First-principles data

Q: What does r2SCAN+rVV10 give for the potassium lanthanum gallium sulfide KLa2GaS5 (space group I4/mcm)?
A: The cell volume V is 871.6 Å³, the number of atoms in the cell is 36 and the volume per atom is 24.21 Å³.

Q: What does r²SCAN give for ordered Ga0.75In0.25N (space group P3m1)?
A: The unit cell volume is 99.06 Å³ and the number of atoms in the cell is 8.

Q: What does MS0 give for Mg4STe3 (space group Pmm2)?
A: The unit-cell volume is 245.8 Å³ and the number of formula units Z is 1.

Q: What does r2SCAN+D4 give for ZnGa2SeS3 (space group Cm)?
A: The volume of the conventional unit cell is 297.4 Å³, the number of formula units Z is 2 and the volume per atom is 21.25 Å³.

Q: What does GGA-PBEsol give for the Li-Dy-Re-Cd compound LiDy4ReCd2 (space group R-3m)?
A: The cell volume (hexagonal axes, Z = 3) is 563.8 Å³.

Q: What does r2SCAN+rVV10 give for Be4AlSbTe4 (space group R3m)?
A: The unit-cell volume (hexagonal axes) is 716.4 Å³ and the number of formula units Z is 3.

Q: What does r²SCAN give for the Mn-Pt-Zn compound Mn2Pt5Zn (space group Pbam)?
A: The unit cell volume is 235.7 Å³ and the number of atoms in the cell is 16.

Task: estimate the r2SCAN+rVV10 result for the barium nickel carbide BaNi6C2 (space group Fd-3m).
Answer: unit cell volume (Z = 8) 956.2 Å³ and volume per atom 13.28 Å³